| Compound | Space group | Functional | Result |
|---|---|---|---|
| Au8Pb2Sb | No. 12 | GGA-PBEsol | volume of the conventional unit cell (Z = 2) 450.6 Å³; volume per atom 20.48 Å³ |
| Os4PbB4 | No. 86 | GGA-PBE | cell volume (Z = 2) 234.0 Å³; volume per atom 13.00 Å³ |
| La6Sb4O12Te3 | No. 227 | r²SCAN | volume of the conventional unit cell 3888 Å³; number of atoms in the cell 200; volume per atom 19.44 Å³ |
| LuNpS2 | No. 166 | r²SCAN | cell volume (hexagonal axes, 12 atoms) 252.2 Å³ |
| GaAl2BN4 | No. 82 | GGA-PBEsol | unit-cell volume (16 atoms) 150.2 Å³; volume per atom 9.384 Å³ |
| Nb3WC4 | No. 166 | r2SCAN+rVV10 | volume of the conventional unit cell (hexagonal axes) 263.0 Å³; number of atoms in the cell 24; volume per atom 10.96 Å³ |
| Au3Ag6In2 | C2/m | r2SCAN+rVV10 | unit cell volume 389.7 Å³; number of atoms in the cell 22 |
| Na2ZrBr6 | No. 14 | r²SCAN | unit cell volume 540.9 Å³; number of atoms in the cell 18; volume per atom 30.05 Å³ |
| SrAgO2 | No. 12 | SevenNet-l3i5 (machine-learned potential) | conventional cell volume (16 atoms) 256.1 Å³ |
| CuZn14Ga3Al6TaV7N32 | No. 1 | r²SCAN | unit cell volume 725.1 Å³; number of atoms in the cell 64 |
| FeCo4 | No. 87 | r²SCAN | unit cell volume (Z = 2) 111.3 Å³; volume per atom 11.13 Å³ |
| Ti3Pt5 | P2/m | GGA-PBEsol | unit-cell volume (Z = 1) 119.7 Å³; volume per atom 14.96 Å³ |